crystal	symmetry	functional	permittivity at 633 nm (ε1)	permittivity at 633 nm (ε2)
ZrTa4S8	P63/mmc	DFT (r2SCAN)	9.2	9.9